Calculated properties

crystal	symmetry	functional	result
RbSi₂O₄(OH)	Pna2₁, orthorhombic	r²SCAN	mean Bader charge (Rb) 0.90 e; mean Bader charge (H) 0.66 e; mean Bader charge (Si) 3.34 e; mean Bader charge (O) -1.65 e
Cr₂Pd₉Pt	P4/mmm, tetragonal	r²SCAN	mean Bader charge (Cr) 1.04 e; mean Bader charge (Pd) -0.20 e; mean Bader charge (Pt) -0.25 e
Cs₂LiAgCl₄	P4mm, tetragonal	r2SCAN+rVV10	mean Bader charge (Cs) 0.86 e; mean Bader charge (Li) 0.91 e; mean Bader charge (Ag) 0.55 e; mean Bader charge (Cl) -0.79 e
YSc₄Mg₂	Cmmm, orthorhombic	r²SCAN	mean Bader charge (Y) 0.13 e; mean Bader charge (Sc) 0.38 e
C₁₇H₁₂O₅	P2₁, monoclinic	r2SCAN+rVV10	mean Bader charge (C) 0.29 e; mean Bader charge (H) 0.08 e; mean Bader charge (O) -1.16 e
Ti₂CuZn₈	C2/m, monoclinic	r²SCAN	mean Bader charge (Ti) 1.06 e; mean Bader charge (Cu) -0.23 e; mean Bader charge (Zn) -0.24 e
CsZn2CrI8	R-3	r2SCAN+U+rVV10	mean Bader charge (Cs) 0.85 e; mean Bader charge (Zn) 0.80 e; mean Bader charge (Cr) 1.26 e; mean Bader charge (I) -0.46 e
PdAg₆Au₁₂	R3̄, rhombohedral	r²SCAN	mean Bader charge (Pd) -0.06 e; mean Bader charge (Ag) 0.20 e; mean Bader charge (Au) -0.10 e
Na₃TaSeS₃	R3m, rhombohedral	r2SCAN+rVV10	mean Bader charge (Na) 0.87 e; mean Bader charge (Ta) 1.99 e; mean Bader charge (Se) -1.11 e; mean Bader charge (S) -1.16 e
Li₄MgCo₃O₈	C2/m, monoclinic	r2SCAN+U	mean Bader charge (Li) 0.90 e; mean Bader charge (Mg) 1.74 e; mean Bader charge (Co) 1.53 e; mean Bader charge (O) -1.24 e
BaCeCrN₄	P2₁/m, monoclinic	r²SCAN	mean Bader charge (Ba) 1.51 e; mean Bader charge (Ce) 2.09 e; mean Bader charge (Cr) 1.74 e; mean Bader charge (N) -1.34 e
Li₂S₂O₇	Pnma, orthorhombic	r²SCAN	mean Bader charge (Li) 0.92 e; mean Bader charge (S) 4.01 e; mean Bader charge (O) -1.41 e